DFT results

Hf2SiC (P6_3/mmc, hexagonal) was studied in r²SCAN, harmonic, where its high-to-low edge ratio of the lowest-lying vibrational band gap at the r2SCAN level (1 if no gap opens) equals 1.56, its zero-point energy (r2SCAN) equals 51.7 meV atom⁻¹ and its DFT (r2SCAN) vibrational entropy at T = 298 K equals 102.4 J/(mol K). Pt2MoO4 (C2/c, monoclinic) was studied in r²SCAN, harmonic, where its high-to-low edge ratio of the lowest-lying vibrational band gap at the r2SCAN level (1 if no gap opens) equals 1.03, its zero-point energy (r2SCAN) equals 67.9 meV atom⁻¹ and its DFT (r2SCAN) vibrational entropy at T = 298 K equals 148.4 J/(mol K). Within r²SCAN, harmonic, tetragonal W5Si3 is found to have a high-to-low edge ratio of the lowest-lying vibrational band gap at the r2SCAN level (1 if no gap opens) of 1.04, a zero-point energy (r2SCAN) of 41.1 meV atom⁻¹ and a DFT (r2SCAN) vibrational entropy at T = 298 K of 231.2 J/(mol K). Measurements on W5Si3 (I4/mcm) find a standard entropy of 54.9 cal/(mol K) (298 K). Ga2AlN3 (Cmc2_1, orthorhombic) was studied in r²SCAN, harmonic, where its high-to-low edge ratio of the lowest-lying vibrational band gap at the r2SCAN level (1 if no gap opens) equals 1.04, its zero-point energy (r2SCAN) equals 85.1 meV atom⁻¹, its DFT (r2SCAN) vibrational entropy at T = 298 K equals 83.4 J/(mol K) and its volumetric heat capacity at 298 K in the harmonic approximation (r2SCAN) equals 2.495 MJ/(m³·K).